Q: What does r2SCAN+rVV10 give for Ag3RhSr4 (#166)?
A: The unit cell volume (hexagonal axes) is 651.1 Å³, the number of formula units Z is 3 and the volume per atom is 27.13 Å³.

Task: estimate the r2SCAN+rVV10 result for stannite Ag2CdGeSe4 (I-42m).
Answer: volume of the conventional unit cell 415.8 Å³ and number of atoms in the cell 16

Q: What does PBEsol give for NbVCN (#109)?
A: The unit cell volume (16 atoms) is 156.9 Å³.

Task: estimate the r2SCAN result for Zr4MgSc5 (#123).
Answer: unit-cell volume (10 atoms) 238.0 Å³

Q: What does PBEsol give for MgCd2Zn2Te5 (R3m)?
A: The unit cell volume (hexagonal axes) is 943.7 Å³ and the number of formula units Z is 3.

Task: estimate the LDA result for W3VCN3 (#25).
Answer: unit cell volume 76.85 Å³ and number of formula units Z 1

Task: estimate the PBEsol result for Hg2SeS (#115).
Answer: unit cell volume 108.9 Å³, number of atoms in the cell 4 and volume per atom 27.23 Å³

Q: What does PET-OMAD-S (machine-learned potential) give for rock-salt indium nitride (#225)?
A: The volume of the unit cell (8 atoms) is 100.6 Å³ and the volume per atom is 12.58 Å³.

Q: What does PET-MAD-S 1.6 (machine-learned potential) give for LiSrBa (#107)?
A: The cell volume V is 282.3 Å³ and the number of atoms in the cell is 6.

Q: What does PBEsol give for Zn2STe (#160)?
A: The cell volume V (hexagonal axes) is 281.6 Å³ and the number of formula units Z is 3.

Task: estimate the r2SCAN result for B20 RuGe (P213).
Answer: volume of the unit cell 114.6 Å³, number of formula units Z 4 and volume per atom 14.32 Å³

Q: What does r2SCAN+rVV10 give for CdHg2S3 (#9)?
A: The unit cell volume is 609.8 Å³, the number of atoms in the cell is 24 and the volume per atom is 25.41 Å³.

Q: What does r2SCAN give for Mg2CdN2 (I4/mmm)?
A: The cell volume V is 128.9 Å³ and the number of atoms in the cell is 10.

Q: What does r2SCAN+rVV10 give for Hf(SO4)(TeO3) (P3)?
A: The unit cell volume is 152.1 Å³ and the number of formula units Z is 1.

Task: estimate the PBEsol result for RbNb2O5 (Cmmm).
Answer: conventional cell volume 201.2 Å³, number of atoms in the cell 16 and volume per atom 12.58 Å³

Q: What does PBEsol+D3(BJ) give for rock-salt indium antimonide (#225)?
A: The volume of the conventional unit cell is 209.3 Å³ and the number of formula units Z is 4.